Computed values

Ti3VN4 (Pm-3m, cubic)
functional: r2SCAN
logarithmic derivative of the magnetic moment with respect to volume: 0.93
B: 288 GPa

Zr4Al2CN (P-3m1, trigonal)
functional: r2SCAN
maximum ρλ over the transport axes: 20.9 ×10⁻¹⁶ Ω m²